NbN (rocksalt, Fm-3m, Z = 4) was studied experimentally, and its cell volume equals 84.55 Å³.